Calculated properties

compound	space group	theory	remark	result
CaMgIr	Pnma	r2SCAN meta-GGA	-	interband contribution to ε2 at 0.5 eV 45; interband contribution to ε2 at 0.75 eV 31; interband contribution to ε2 at 1 eV 25; interband contribution to ε2 at 1.25 eV 26; interband contribution to ε2 at 1.5 eV 24; interband contribution to ε2 at 2 eV 19
Al–La–Sc–O glass (24.8 at.% Al, 12.4 at.% La, 2.8 at.% Sc and 60 at.% O)	-	r²SCAN+rVV10	a learned potential made the glass; this method failed its lab check; its conductivities tend to be low	Allen–Feldman thermal conductivity κAF at room temperature 0.900 W/mK; thermal diffusivity α at room temperature 0.400 mm²/s
NaAg₂TcBr₈	P2/m	r2SCAN meta-GGA	-	average technetium spin moment with its induced spin polarisation included 2.78 Bohr magnetons
Ga2GePo	I-42d	r²SCAN+rVV10	-	interband contribution to ε2 at 0.5 eV 2.4; interband contribution to ε2 at 0.75 eV 2.6; interband contribution to ε2 at 1 eV 3.0; interband contribution to ε2 at 1.25 eV 3.9; interband contribution to ε2 at 1.5 eV 11; interband contribution to ε2 at 2 eV 16
LuBi2O4I	P4/mmm	r2SCAN meta-GGA	-	average Lu vibrational frequency ωav 115 cm^-1; average Bi vibrational frequency ωav 114 cm^-1; average O vibrational frequency ωav 385 cm^-1; average I vibrational frequency ωav 74 cm^-1
Sr₂MgNi₂	Immm	r2SCAN meta-GGA	-	Vzz(Sr) 5.14 ×10²¹ V/m²; asymmetry parameter of the electric field gradient at Sr 0.88; Sr quadrupolar coupling constant CQ (absolute value) 37.9 MHz; highest nuclear quadrupole resonance frequency of strontium 5.90 MHz; Vzz(Mg) 1.76 ×10²¹ V/m²; asymmetry parameter of the electric field gradient at Mg 0.44
Sr₂P₂Se₆	R3̄	r²SCAN+rVV10	-	mean net atomic charge of Sr from Bader analysis 1.55 e; mean net atomic charge of P from Bader analysis 0.41 e; mean net atomic charge of Se from Bader analysis -0.65 e
Ba4AsS2	Cmcm	r²SCAN+rVV10	-	shear elastic modulus 18.1 GPa; E-modulus 46.1 GPa; Poisson coefficient 0.28; density 4.49 g cm⁻³; incompressibility K 34.1 GPa; elastic anisotropy (universal index) 0.61